DFT results

At the r2SCAN meta-GGA level, C1 Co2 La2 Zn2 (No. 12) shows a magnetic moment of 0.00 μB/formula unit.

According to PBE+D3(BJ), Se4 V1 W1 (No. 187) has a total magnetic moment of 0.88 μB/formula unit.

At the r2SCAN+rVV10 level, cupric oxide (No. 180) shows a magnetic moment of 0.00 μB/formula unit.

According to r2SCAN meta-GGA, Ba1 Li4 Na1 (No. 216) has a total spin moment per formula unit of 0.39 μB.

According to HLE16, MgNiO2 (Pmmm) has a magnetic moment per formula unit of 0.00 μB.

At the DFT (PBEsol) level, α′-CoFe shows a total spin moment per formula unit of 4.51 μB.

At the r2SCAN meta-GGA level, H4 Na2 Zn1 (No. 114) shows a total magnetic moment per formula unit of 0.00 μB.

According to r2SCAN meta-GGA, K1 P5 (No. 62) has a total spin moment of 0.00 μB per formula unit.

At the rev-vdW-DF2 level, RbI (I4/mcm) shows a total magnetic moment of 0.00 μB per formula unit.

At the r2SCAN meta-GGA level, Cd2 S3 Zn1 (No. 44) shows a total magnetic moment of 0.00 μB per formula unit.

According to r2SCAN+rVV10, Pt3 S4 Th1 (No. 223) has a total magnetic moment of 0.00 μB per formula unit.

At the r2SCAN+rVV10 level, Be1 Li3 Mn2 P3 (No. 44) shows a total spin moment of 0.00 μB/formula unit.

According to r2SCAN meta-GGA, Er1 Mg1 Ni1 (No. 189) (remark: 4f moments left out) has a magnetic moment of 0.00 μB per formula unit.

At the HSE06 hybrid DFT level, Ir2 O6 Sn1 Sr1 (No. 12) shows a net magnetisation of 0.00 μB per formula unit.

At the r2SCAN+rVV10 level, K2P3 (Fddd) shows a magnetic moment of 0.00 μB/formula unit.

According to HSE06 hybrid DFT, beta-germanium nitride has a magnetic moment of 0.00 μB per formula unit.

At the r2SCAN meta-GGA level, As3 Mg1 Te1 Y3 (No. 217) shows a total spin moment per formula unit of 0.00 μB.

According to r2SCAN+rVV10, Bi1 In4 Sb3 (No. 215) has a net magnetisation of 0.00 μB per formula unit.

At the DFT (PBEsol) level, calcium ferrite-type strontium scandate shows a total magnetic moment of 0.00 μB per formula unit.

At the WC level, EuCu2Al (R-3m) (remark: another spin order may be lower) shows a net magnetic moment of 7.05 μB/formula unit.

At the r2SCAN+rVV10 level, As3 Sc7 Te6 (No. 12) shows a net magnetic moment per f.u. of 0.00 μ_B.

At the r2SCAN meta-GGA level, Fe1 O7 P2 Zn1 (No. 1) (remark: another spin order may be lower) shows a total magnetic moment per formula unit of 4.00 μB.

At the r2SCAN meta-GGA level, Cs2 F6 In1 Tl1 (No. 12) shows a magnetic moment per formula unit of 0.00 μB.

At the DFT (PBE) level, sodium alanate (No. 63) shows a total spin moment of 0.00 μB per formula unit.